Formula & Symmetry & Functional & Result \\
\hline
C$_{3}$H$_{10}$NI & P2$_{1}$/m, no. 11 & r2SCAN+rVV10 & electron occupation of the 2p subshell per carbon atom 3.1; centroid of the occupied C 2p PDOS (E$_{VBM}$ = 0) -5.50 eV; electron occupation of the 1s subshell per hydrogen atom 0.7; centroid of the occupied H 1s PDOS (E$_{VBM}$ = 0) -5.78 eV; electron occupation of the 2p subshell per nitrogen atom 2.9; centroid of the occupied N 2p PDOS (E$_{VBM}$ = 0) -7.20 eV \\
MnNi$_{6}$Al & P4/mmm, no. 123 & r2SCAN & electron occupation of the 3d subshell per manganese atom 5.7; normalized first moment of the occupied Mn 3d projected density of states about E$_{F}$ -2.61 eV; electron occupation of the 3d subshell per nickel atom 8.8; normalized first moment of the occupied Ni 3d projected density of states about E$_{F}$ -2.12 eV; electron occupation of the 3p subshell per aluminum atom 2.5; normalized first moment of the occupied Al 3p projected density of states about E$_{F}$ -4.31 eV \\
CuMnCr$_{4}$Se$_{8}$ & F-43m, no. 216 & r2SCAN & electron occupation of the 3d subshell per copper atom 9.7; normalized first moment of the occupied Cu 3d projected density of states about E$_{F}$ -1.99 eV; electron occupation of the 3d subshell per manganese atom 5.3; normalized first moment of the occupied Mn 3d projected density of states about E$_{F}$ -3.36 eV; electron occupation of the 3d subshell per chromium atom 4.7; normalized first moment of the occupied Cr 3d projected density of states about E$_{F}$ -2.20 eV \\
BaCuScTe$_{2}$S & Cmcm, no. 63 & r2SCAN+rVV10 & electron occupation of the 5s subshell per tellurium atom 1.8; centroid of the occupied Te 5s PDOS (E$_{VBM}$ = 0) -11.01 eV; electron occupation of the 5p subshell per tellurium atom 5.0; centroid of the occupied Te 5p PDOS (E$_{VBM}$ = 0) -2.59 eV; electron occupation of the 3p subshell per sulfur atom 5.1; centroid of the occupied S 3p PDOS (E$_{VBM}$ = 0) -3.72 eV \\
BaSn5 & Immm & r2SCAN & electron occupation of the 5p subshell per barium atom 6.0; normalized first moment of the occupied Ba 5p projected density of states about E$_{F}$ -13.84 eV; electron occupation of the 5s subshell per tin atom 1.6; normalized first moment of the occupied Sn 5s projected density of states about E$_{F}$ -6.89 eV; electron occupation of the 5p subshell per tin atom 2.6; normalized first moment of the occupied Sn 5p projected density of states about E$_{F}$ -2.72 eV \\
SrMgBiF & P4/nmm & r2SCAN+rVV10 & electron occupation of the 6s subshell per bismuth atom 1.8; centroid of the occupied Bi 6s PDOS (E$_{VBM}$ = 0) -10.42 eV; electron occupation of the 6p subshell per bismuth atom 4.9; centroid of the occupied Bi 6p PDOS (E$_{VBM}$ = 0) -1.78 eV; electron occupation of the 2p subshell per fluorine atom 5.8; centroid of the occupied F 2p PDOS (E$_{VBM}$ = 0) -6.25 eV \\
C$_{5}$H$_{13}$ClN$_{2}$O$_{2}$S & P2$_{1}$/m, no. 11 & r2SCAN+rVV10 & electron occupation of the 2p subshell per nitrogen atom 3.6; centroid of the occupied N 2p PDOS (E$_{VBM}$ = 0) -5.81 eV; electron occupation of the 3p subshell per sulfur atom 1.4; centroid of the occupied S 3p PDOS (E$_{VBM}$ = 0) -6.62 eV; electron occupation of the 3p subshell per chlorine atom 5.7; centroid of the occupied Cl 3p PDOS (E$_{VBM}$ = 0) -0.44 eV \\
Ag2MgInF7 & Imma & r2SCAN & electron occupation of the 2p subshell per fluorine atom 5.7; centroid of the occupied F 2p PDOS (E$_{VBM}$ = 0) -3.98 eV \\
RbKOs2O8 & I-4m2 & r2SCAN & electron occupation of the 2p subshell per oxygen atom 4.7; centroid of the occupied O 2p PDOS (E$_{VBM}$ = 0) -5.03 eV \\
Ba$_{2}$Pd(OH)$_{6}$ & P2$_{1}$/c, no. 14 & r2SCAN & electron occupation of the 5p subshell per barium atom 5.9; centroid of the occupied Ba 5p PDOS (E$_{VBM}$ = 0) -11.23 eV; electron occupation of the 4d subshell per palladium atom 8.6; centroid of the occupied Pd 4d PDOS (E$_{VBM}$ = 0) -1.37 eV; electron occupation of the 2p subshell per oxygen atom 5.1; centroid of the occupied O 2p PDOS (E$_{VBM}$ = 0) -3.29 eV \\
TiFeRhGa & F-43m, no. 216 & r2SCAN & electron occupation of the 4s subshell per gallium atom 1.2; normalized first moment of the occupied Ga 4s projected density of states about E$_{F}$ -7.94 eV; electron occupation of the 4p subshell per gallium atom 2.5; normalized first moment of the occupied Ga 4p projected density of states about E$_{F}$ -3.98 eV \\
ZrRu$_{3}$Ga$_{2}$ & P4/mmm, no. 123 & r2SCAN & electron occupation of the 4d subshell per zirconium atom 2.9; normalized first moment of the occupied Zr 4d projected density of states about E$_{F}$ -2.65 eV; electron occupation of the 4d subshell per ruthenium atom 7.4; normalized first moment of the occupied Ru 4d projected density of states about E$_{F}$ -2.10 eV; electron occupation of the 4s subshell per gallium atom 1.0; normalized first moment of the occupied Ga 4s projected density of states about E$_{F}$ -7.25 eV \\
La$_{3}$AgC & C2/m, no. 12 & r2SCAN & electron occupation of the 5d subshell per lanthanum atom 2.1; electron occupation of the 4f subshell per lanthanum atom 0.1; normalized first moment of the occupied La 4f projected density of states about E$_{F}$ -1.47 eV; electron occupation of the 4d subshell per silver atom 9.8; normalized first moment of the occupied Ag 4d projected density of states about E$_{F}$ -5.08 eV; electron occupation of the 2p subshell per carbon atom 3.1 \\
Cs$_{2}$PaAt$_{6}$ & Fm-3m, no. 225 & r2SCAN+rVV10 & electron occupation of the 6p subshell per astatine atom 5.3; centroid of the occupied At 6p PDOS (E$_{VBM}$ = 0) -2.43 eV \\
Ba2Pt2Al & R-3m & r2SCAN+rVV10 & electron occupation of the 5p subshell per barium atom 6.0; normalized first moment of the occupied Ba 5p projected density of states about E$_{F}$ -14.12 eV; electron occupation of the 5d subshell per platinum atom 9.2; normalized first moment of the occupied Pt 5d projected density of states about E$_{F}$ -3.39 eV; electron occupation of the 3p subshell per aluminum atom 2.3; normalized first moment of the occupied Al 3p projected density of states about E$_{F}$ -3.61 eV \\
CrFe$_{2}$Rh$_{9}$ & P4/mmm, no. 123 & r2SCAN & electron occupation of the 3d subshell per chromium atom 4.9; normalized first moment of the occupied Cr 3d projected density of states about E$_{F}$ -2.33 eV; electron occupation of the 3d subshell per iron atom 6.4; normalized first moment of the occupied Fe 3d projected density of states about E$_{F}$ -3.57 eV; electron occupation of the 4d subshell per rhodium atom 8.2; normalized first moment of the occupied Rh 4d projected density of states about E$_{F}$ -2.92 eV \\
C$_{16}$H$_{15}$N$_{3}$O$_{5}$ & P-1, no. 2 & r2SCAN+rVV10 & electron occupation of the 2p subshell per carbon atom 2.6; centroid of the occupied C 2p PDOS (E$_{VBM}$ = 0) -5.34 eV; electron occupation of the 1s subshell per hydrogen atom 0.6; centroid of the occupied H 1s PDOS (E$_{VBM}$ = 0) -5.79 eV; electron occupation of the 2p subshell per oxygen atom 4.3; centroid of the occupied O 2p PDOS (E$_{VBM}$ = 0) -4.54 eV \\
Fe8Co2Ga & C2/m & r2SCAN & electron occupation of the 3d subshell per iron atom 6.8; normalized first moment of the occupied Fe 3d projected density of states about E$_{F}$ -2.65 eV; electron occupation of the 3d subshell per cobalt atom 7.7; normalized first moment of the occupied Co 3d projected density of states about E$_{F}$ -2.89 eV; electron occupation of the 4s subshell per gallium atom 1.3; normalized first moment of the occupied Ga 4s projected density of states about E$_{F}$ -7.67 eV \\
FeF$_{3}$ & P6/mmm, no. 191 & r2SCAN+U & electron occupation of the 3d subshell per iron atom 5.5; centroid of the occupied Fe 3d PDOS (E$_{VBM}$ = 0) -5.00 eV; electron occupation of the 2p subshell per fluorine atom 5.7; centroid of the occupied F 2p PDOS (E$_{VBM}$ = 0) -2.18 eV \\
LuSn$_{2}$ & Cmcm, no. 63 & r2SCAN & electron occupation of the 5p subshell per tin atom 2.6; normalized first moment of the occupied Sn 5p projected density of states about E$_{F}$ -2.84 eV \\
Sr2Pd3Ga4Sn & P-4m2 & r2SCAN & electron occupation of the 5s subshell per tin atom 1.3; normalized first moment of the occupied Sn 5s projected density of states about E$_{F}$ -7.83 eV; electron occupation of the 5p subshell per tin atom 2.8; normalized first moment of the occupied Sn 5p projected density of states about E$_{F}$ -3.47 eV \\
Sc$_{5}$Tl$_{6}$ & Immm, no. 71 & r2SCAN & electron occupation of the 3d subshell per scandium atom 1.8; normalized first moment of the occupied Sc 3d projected density of states about E$_{F}$ -1.57 eV; electron occupation of the 6s subshell per thallium atom 1.4; normalized first moment of the occupied Tl 6s projected density of states about E$_{F}$ -6.96 eV; electron occupation of the 6p subshell per thallium atom 2.2; normalized first moment of the occupied Tl 6p projected density of states about E$_{F}$ -2.41 eV \\
C15 PrNi$_{2}$ & - & r2SCAN & electron occupation of the 5d subshell per praseodymium atom 2.6; normalized first moment of the occupied Pr 5d projected density of states about E$_{F}$ -2.62 eV; electron occupation of the 3d subshell per nickel atom 8.9; normalized first moment of the occupied Ni 3d projected density of states about E$_{F}$ -1.82 eV \\
Rb$_{2}$SrGeBr$_{6}$ & P2$_{1}$/c, no. 14 & r2SCAN+rVV10 & electron occupation of the 4p subshell per rubidium atom 6.0; centroid of the occupied Rb 4p PDOS (E$_{VBM}$ = 0) -9.63 eV; electron occupation of the 4s subshell per germanium atom 2.0; centroid of the occupied Ge 4s PDOS (E$_{VBM}$ = 0) -5.80 eV; electron occupation of the 4p subshell per germanium atom 1.6; electron occupation of the 4p subshell per bromine atom 5.6 \\
Ho2Co2Al & Immm & r2SCAN & electron occupation of the 5d subshell per holmium atom 2.2; normalized first moment of the occupied Ho 5d projected density of states about E$_{F}$ -2.17 eV; electron occupation of the 3d subshell per cobalt atom 7.9; normalized first moment of the occupied Co 3d projected density of states about E$_{F}$ -1.91 eV; electron occupation of the 3p subshell per aluminum atom 2.4; normalized first moment of the occupied Al 3p projected density of states about E$_{F}$ -2.57 eV \\
FrTa(AsO4)2 & C2/m & r2SCAN & electron occupation of the 5d subshell per tantalum atom 2.3; centroid of the occupied Ta 5d PDOS (E$_{VBM}$ = 0) -4.16 eV; electron occupation of the 4s subshell per arsenic atom 0.5; centroid of the occupied As 4s PDOS (E$_{VBM}$ = 0) -8.49 eV; electron occupation of the 4p subshell per arsenic atom 1.2; centroid of the occupied As 4p PDOS (E$_{VBM}$ = 0) -4.53 eV \\
ordered Au$_{2}$In$_{0.5}$Ga$_{0.5}$Sn & Imma, no. 74 & r2SCAN & electron occupation of the 5p subshell per tin atom 2.4; normalized first moment of the occupied Sn 5p projected density of states about E$_{F}$ -3.56 eV \\
Ba$_{3}$Zn$_{8}$Al$_{3}$ & Immm, no. 71 & r2SCAN & electron occupation of the 5p subshell per barium atom 6.0; normalized first moment of the occupied Ba 5p projected density of states about E$_{F}$ -13.72 eV; electron occupation of the 3d subshell per zinc atom 10; normalized first moment of the occupied Zn 3d projected density of states about E$_{F}$ -7.47 eV; electron occupation of the 3p subshell per aluminum atom 3.1; normalized first moment of the occupied Al 3p projected density of states about E$_{F}$ -2.93 eV \\
Cs$_{2}$CaCdBi$_{2}$ & P-4m2, no. 115 & r2SCAN+rVV10 & electron occupation of the 6p subshell per bismuth atom 4.7; centroid of the occupied Bi 6p PDOS (E$_{VBM}$ = 0) -0.98 eV \\
LaYAlSi & Amm2, no. 38 & r2SCAN & electron occupation of the 3p subshell per aluminum atom 2.2; normalized first moment of the occupied Al 3p projected density of states about E$_{F}$ -2.31 eV; electron occupation of the 3p subshell per silicon atom 3.1; normalized first moment of the occupied Si 3p projected density of states about E$_{F}$ -2.44 eV \\
TlSr$_{4}$Al$_{2}$O$_{9}$ & I4/mmm, no. 139 & r2SCAN & electron occupation of the 6s subshell per thallium atom 0.9; normalized first moment of the occupied Tl 6s projected density of states about E$_{F}$ -5.05 eV; electron occupation of the 6p subshell per thallium atom 0.8; normalized first moment of the occupied Tl 6p projected density of states about E$_{F}$ -2.40 eV; electron occupation of the 3p subshell per aluminum atom 0.7; normalized first moment of the occupied Al 3p projected density of states about E$_{F}$ -3.60 eV \\
Pa$_{9}$O$_{2}$N$_{14}$ & P-3, no. 147 & r2SCAN & electron occupation of the 2p subshell per nitrogen atom 3.7; normalized first moment of the occupied N 2p projected density of states about E$_{F}$ -1.83 eV \\